Calculated properties

Compound; Symmetry; Theory; Remark; Result
RuGa2O5; C2/m; r²SCAN; -; total spin moment 0.00 μB per formula unit
ScZrCo; Cmc21; r²SCAN; -; magnetic moment 0.00 μB per formula unit
InOsRuTa; F-43m; r²SCAN+rVV10; -; total spin moment 0.00 μB/formula unit
Zr6Hf2B5AsN4; P6_3/mmc; r²SCAN; -; total spin moment per formula unit 0.00 μB
Cr3Al2CuS8; R3m; r²SCAN; -; net magnetic moment 0.00 μB per formula unit
C28H28CuN14; P-1; r²SCAN+rVV10; -; net magnetic moment 1.00 μB/formula unit
PdBaBr6; R-3; rev-vdW-DF2; -; magnetic moment 0.00 μB/formula unit
PtRb2Te; Cmcm; r²SCAN+rVV10; -; total magnetic moment 0.00 μB per formula unit
Cu2BiRbF8; I422; r²SCAN; -; total magnetic moment per formula unit 0.00 μB
Pd5FeCr6; Immm; SCAN+rVV10; another spin order may be lower; magnetic moment 19.45 μB per formula unit
Cu2Co3La; P6/mmm; r²SCAN; other calculations of this phase find no net moment; magnetic moment per formula unit 4.06 μB
MoCr2S6; C2/m; rev-vdW-DF2; another spin order may be lower; magnetic moment per formula unit 2.34 μB
HfMoN; P4/nmm; r²SCAN; -; total magnetic moment 0.00 μB per formula unit
LiCuSc2Se4; R3m; r²SCAN; -; net magnetic moment 0.00 μB per formula unit
OsNaO3; P2_1/m; GGA-PBEsol; the magnetic order is undecided; total magnetic moment per formula unit 0.00 μB
V3NaO8; P2_1/m; PBE+U; -; magnetic moment 0.00 μB/formula unit
VSTe; R-3m; r²SCAN+D3(BJ); "doubtful; other calculations of this phase find no net moment"; net magnetic moment 1.40 μB per formula unit
CoZn3; Pm-3m; r²SCAN+rVV10; -; magnetic moment 0.00 μB/formula unit
MgCd; P4/mmm; GGA-PBEsol; -; total spin moment 0.00 μB per formula unit
Sr4Ti5Si4O22; C2/m; r²SCAN; -; magnetic moment 0.00 μB/formula unit
Al2Si2O7; P-1; r²SCAN; -; total magnetic moment 0.00 μB per formula unit
NASICON-type AgTi2P3O12; -; r²SCAN; -; net moment 0.00 μB/formula unit
double perovskite MoNiBa2O6; Fm-3m; sX-LDA; other calculations of this phase find no net moment; net magnetic moment 2.0 μB/formula unit
ZrAg6F12; R-3; r²SCAN; -; magnetic moment per formula unit 2.00 μB
HgBaS2; Pmc2_1; r²SCAN; -; magnetic moment 0.00 μB per formula unit
RhIr2Fe; Pmm2; r²SCAN; not the ground state; total magnetic moment per formula unit 3.26 μB
VHfO4; C2/m; HSE; the magnetic order is undecided; net moment 0.00 μB/formula unit
Al4Be2Cu; Cmcm; r²SCAN; -; magnetic moment 0.00 μB/formula unit
Mg4SmCa2Ge4; Immm; r²SCAN; 4f moments left out; total magnetic moment 0.00 μB/formula unit
CsI2Br; Pnma; r²SCAN+rVV10; -; total magnetic moment per formula unit 0.00 μB
AuMg2Ca; Cmcm; r²SCAN; -; total magnetic moment 0.00 μB per formula unit
U2Cu4Sb5; I4/mmm; GGA-PBEsol; another spin order may be lower; net moment 4.00 μB/formula unit